Calculated properties

Task: estimate the PET-OMat-S (machine-learned potential) result for Ca2N (space group R-3m).
Answer: unit-cell volume (hexagonal axes) 213.8 Å³ and number of formula units Z 3

Task: estimate the DFT (PBEsol) result for Rb2AsSnH (space group P21/m).
Answer: unit-cell volume (10 atoms) 308.4 Å³

Task: estimate the DFT (r2SCAN) result for Cs2Sn2O3 (space group #166).
Answer: unit-cell volume (hexagonal axes, 21 atoms) 552.5 Å³ and volume per atom 26.31 Å³

Task: estimate the r2SCAN+SOC result for Ca2LaN2 (space group R-3m).
Answer: unit-cell volume (hexagonal axes, Z = 3) 334.3 Å³

Q: What does rev-vdW-DF2 give for Y3C (space group #71)?
A: The unit-cell volume is 199.8 Å³ and the number of atoms in the cell is 8.

Task: estimate the DFT (PBEsol) result for HfAuCu4 (space group F-43m).
Answer: unit-cell volume 322.2 Å³ and number of atoms in the cell 24

Task: estimate the DFT (PBEsol) result for FeCo2Pt (space group Pmmm).
Answer: unit-cell volume 47.80 Å³ and number of formula units Z 1

Task: estimate the DFT (r2SCAN) result for Li6AgBr8 (space group Fm-3m).
Answer: unit-cell volume (60 atoms) 1325 Å³

Q: What does r2SCAN+rVV10 give for Ag3Sn5Bi2 (space group Pm)?
A: The unit-cell volume is 2368 Å³ and the number of atoms in the cell is 80.

Task: estimate the r2SCAN+SOC result for CaHgCl2 (space group #166).
Answer: unit-cell volume (hexagonal axes, 12 atoms) 394.0 Å³

Q: What does DFT (PBEsol) give for ZrVC (space group #122)?
A: The unit-cell volume is 327.5 Å³ and the number of formula units Z is 8.

Q: What does DFT (PBEsol) give for In3Ga5As8 (space group #6)?
A: The unit-cell volume is 394.9 Å³, the number of formula units Z is 1 and the volume per atom is 24.68 Å³.

Q: What does DFT (PBE) give for C15 LuCo2?
A: The unit-cell volume is 354.5 Å³ and the number of formula units Z is 8.

Task: estimate the DFT (r2SCAN) result for V2S3 (space group P21/m).
Answer: unit-cell volume (10 atoms) 172.4 Å³ and volume per atom 17.24 Å³

Task: estimate the DFT (PBE) result for Ag2Cu3InSn2 (space group #6).
Answer: unit-cell volume 149.2 Å³ and number of formula units Z 1

Q: What does PET-OMat-S (machine-learned potential) give for MgSc2Se4 (space group #111)?
A: The unit-cell volume is 209.1 Å³ and the number of atoms in the cell is 7.